Computed values

Within DFT (r2SCAN), In<sub>6</sub>HfY in No. 123 is found to have an electric field gradient (EFG) V<sub>zz</sub> at yttrium nuclei of 1.90 ×10²¹ V/m², an electric field gradient asymmetry η at the yttrium nucleus of 0.00, an electric field gradient (EFG) V<sub>zz</sub> at hafnium nuclei of -5.93 ×10²¹ V/m², an electric field gradient asymmetry η at the hafnium nucleus of 0.00, a Hf quadrupolar coupling magnitude of 483 MHz and a highest NQR transition frequency for Hf of 103 MHz. C<sub>14</sub>H<sub>18</sub>BrNO<sub>3</sub>S in No. 2 was studied in r2SCAN+rVV10, where its electric field gradient (EFG) V<sub>zz</sub> at nitrogen nuclei equals -13.3 ×10²¹ V/m², its electric field gradient asymmetry η at the nitrogen nucleus equals 0.66, its N quadrupolar coupling magnitude equals 6.56 MHz, its highest NQR transition frequency for N equals 6.01 MHz, its electric field gradient (EFG) V<sub>zz</sub> at sulfur nuclei equals 4.23 ×10²¹ V/m² and its electric field gradient asymmetry η at the sulfur nucleus equals 0.08. Am<sub>6</sub>ZnSi<sub>2</sub>S<sub>14</sub> in No. 143 was studied in DFT (r2SCAN), where its electric field gradient (EFG) V<sub>zz</sub> at zinc nuclei equals 0.12 ×10²¹ V/m², its electric field gradient asymmetry η at the zinc nucleus equals 0.00, its Zn quadrupolar coupling magnitude equals 0.345 MHz and its highest NQR transition frequency for Zn equals 0.103 MHz. Within r2SCAN+rVV10, Bi<sub>4</sub>Pt<sub>2</sub>Sr in No. 136 is found to have an electric field gradient (EFG) V<sub>zz</sub> at strontium nuclei of -3.13 ×10²¹ V/m², an electric field gradient asymmetry η at the strontium nucleus of 0.88, a Sr quadrupolar coupling magnitude of 23.0 MHz, a highest NQR transition frequency for Sr of 3.59 MHz, an electric field gradient (EFG) V<sub>zz</sub> at bismuth nuclei of -23.4 ×10²¹ V/m² and an electric field gradient asymmetry η at the bismuth nucleus of 0.26. ZnPtPdTi in No. 119 was studied in DFT (r2SCAN), where its electric field gradient (EFG) V<sub>zz</sub> at titanium nuclei equals -0.21 ×10²¹ V/m², its electric field gradient asymmetry η at the titanium nucleus equals 0.00, its Ti quadrupolar coupling magnitude equals 1.27 MHz, its highest NQR transition frequency for Ti equals 0.273 MHz and its electric field gradient asymmetry η at the palladium nucleus equals 0.00. EuOBr in No. 129 was studied in r2SCAN+rVV10, where its electric field gradient (EFG) V<sub>zz</sub> at oxygen nuclei equals -1.57 ×10²¹ V/m², its electric field gradient asymmetry η at the oxygen nucleus equals 0.00, its O quadrupolar coupling magnitude equals 0.975 MHz, its highest NQR transition frequency for O equals 0.292 MHz, its electric field gradient (EFG) V<sub>zz</sub> at bromine nuclei equals -6.51 ×10²¹ V/m² and its electric field gradient asymmetry η at the bromine nucleus equals 0.00. SnInMn<sub>4</sub>C<sub>2</sub> in No. 187 was studied in DFT (r2SCAN), where its electric field gradient (EFG) V<sub>zz</sub> at indium nuclei equals -14.7 ×10²¹ V/m², its electric field gradient asymmetry η at the indium nucleus equals 0.00, its In quadrupolar coupling magnitude equals 274 MHz, its highest NQR transition frequency for In equals 45.7 MHz, its electric field gradient (EFG) V<sub>zz</sub> at tin nuclei equals -15.9 ×10²¹ V/m² and its electric field gradient asymmetry η at the tin nucleus equals 0.00. Within DFT (r2SCAN), V3Pd4 in P6/mmm is found to have an electric field gradient (EFG) V<sub>zz</sub> at vanadium nuclei of -0.38 ×10²¹ V/m², an electric field gradient asymmetry η at the vanadium nucleus of 0.27, a V quadrupolar coupling magnitude of 0.473 MHz and a highest NQR transition frequency for V of 0.101 MHz.